Simulation summary

| crystal | symmetry | case | method | surface electron affinity [eV] |
|---|---|---|---|---|
| Ba2I2MgS2 | #139 | (100) face, 12.4 Å slab | r²SCAN | 2.2 |